DFT results

Crystal, Space group, Case, Theory, Remark, Calculated Eg [eV], experiment
GeP₂ (germanium diphosphide), Pa3̄, -, HSE06 hybrid DFT, -, 0.00, -
CsPbInCl6, P312, -0.75% biaxial strain in the (0001) plane, DSH, -, 6.36, -
RbTm₅S₈, C2/m, -, DD-r2SCANH, 4f levels left out, 3.67, -
rock-salt cadmium(II) telluride, Fm3̄m, uniaxial [001] strain of +1.6%, SCAN, -, 0.00, unstrained CdTe (F-43m): band gap = 1.5 eV (bulk)